According to r2SCAN+rVV10, Rb6OBr4 [R-3c] has a 1D u_rms(Rb) at 0 K of 0.055 Å, a 1D u_rms(O) at 0 K of 0.070 Å and a 1D u_rms(Br) at 0 K of 0.059 Å.

At the HSE level, a barium-for-strontium substitution in Sr2Pd4GeAs3 [C222] (1 in 6) (remark: doubtful: it includes the strain energy of another functional's geometry) shows an energy of substitution of 0.05 eV.

According to GGA-PBEsol, Y2ZnPd3 [R-3m] has a lowest ω_opt(Γ) (< 0 if imaginary) of 64.90 cm-1.

At the r²SCAN level, Sc2RuGa3 [R-3m] shows a Sc 3d partial density of states at the Fermi level per eV per Sc atom of 0.80, a Ru 4d partial density of states at the Fermi level per eV per Ru atom of 1.03, a Ga 4s partial density of states at the Fermi level per eV per Ga atom of 0.024 and a Ga 4p partial density of states at the Fermi level per eV per Ga atom of 0.25.

According to HSE06 + SOC, electrons in RbGeBr3 [Pna2_1] has a maximum PF/τ at 300 K of 15 ×10¹⁰ W/(m K² s), a maximum PF/τ at 600 K of 46 ×10¹⁰ W/(m K² s) and a maximum PF/τ at 900 K of 77 ×10¹⁰ W/(m K² s).

At the r2SCAN+rVV10 level, TiPd6Ge6 [P6/mmm] (remark: doubtful: it includes the strain energy of another functional's geometry) shows an enthalpy of formation of -0.30 eV atom⁻¹.

At the SevenNet-l3i5 (machine-learned potential) level, GdCu2 [Imma] shows a cell volume per atom of 18.4 Å³ per atom.

At the r²SCAN level, AgAlSi2O6 [C2/c] shows an EFG V_zz (Ag) of -14.2 ×10²¹ V/m², a (V_xx − V_yy)/V_zz at the Ag site of 0.81, an EFG V_zz (Al) of -1.83 ×10²¹ V/m², a (V_xx − V_yy)/V_zz at the Al site of 0.73, a modulus of the aluminum nuclear quadrupole coupling e²Qq/h of 6.47 MHz and a highest-frequency Al NQR line of 1.79 MHz.

According to DD-RSH-CAM, a fluorine monovacancy in ReO3-type ScF3 has an ε(1+/0) − E_v of 10.43 eV, an E_c − ε(1+/0) of 3.67 eV, an ε(0/1-) − E_v of 11.81 eV and an E_c − ε(0/1-) of 2.28 eV.

According to r²SCAN, chalcopyrite BeSnAs2 has a largest longitudinal component of the piezoelectric stress tensor in any direction of 0.08 C/m2, a largest longitudinal piezoelectric charge coefficient of 0.7 pC/N, a largest piezoelectric shear constant d of 1.3 pC/N, an absolute value of the hydrostatic piezoelectric modulus d_h of 0.0 pC/N, a largest longitudinal open-circuit electric field per unit uniaxial stress of 6.2 mV m/N and a max. coupling kt² of 0.0 %.

At the r²SCAN level, AuCr2HS4 [P-6m2] shows an Au 5d orbital occupancy per atom of 9.6, an Au 5d-band center vs. VBM (occupied states) of -2.93 eV, a Cr 3d orbital occupancy per atom of 4.7, a Cr 3d-band center vs. VBM (occupied states) of -2.20 eV, a H 1s orbital occupancy per atom of 0.6 and a H 1s-band center vs. VBM (occupied states) of -6.11 eV.

According to r²SCAN, Y4Ga6Al7 [Im-3m] has an rms electron speed at E_F of 0.63 ×10⁶ m/s, a ħω_ln of 16 meV, a ħω̄_2 of 21 meV, a product λ⟨ω²⟩ of electron-phonon coupling strength and mean-square phonon energy of 190 meV², a median phonon energy weighted by α²F(ω)/ω of 17 meV and a highest phonon energy ħω_max of 36 meV.

According to DFT-LDA, L11 CuNi [R-3m] has a N(E) within ~0.2 eV of E_F of 0.834 states/eV per atom, a Fermi velocity averaged over the Fermi surface of 3.561 10⁵ m/s and a largest atomic spin magnetic moment of 0.001 μB.

According to r2SCAN+rVV10, Ca2La3Sb3 [P6_3/mcm] has a Ca 3d partial density of states at the Fermi level per eV per Ca atom of 0.29, a La 5d partial density of states at the Fermi level per eV per La atom of 0.64, a La 4f partial density of states at the Fermi level per eV per La atom of 0.053, a Sb 5s partial density of states at the Fermi level per eV per Sb atom of 0.005 and a Sb 5p partial density of states at the Fermi level per eV per Sb atom of 0.055.

According to r²SCAN, MoAlSb [I4mm] has a Mo 4d orbital occupancy per atom of 5.7, a barycentre of the filled part of the Mo 4d band referenced to the Fermi energy of -2.37 eV, an Al 3p orbital occupancy per atom of 2.1, a Sb 5s orbital occupancy per atom of 1.4, a barycentre of the filled part of the Sb 5s band referenced to the Fermi energy of -10.39 eV and a Sb 5p orbital occupancy per atom of 3.1.

According to r2SCAN + SOC, SrHfCl6 [R-3] has a spin splitting of the valence band of 0.00 meV, a spin-splitting coefficient α_VB of 0.00 eV Å, a spin-splitting energy ΔE (CB) of 0.00 meV and a spin-splitting coefficient α for conduction electrons of 0.00 eV Å.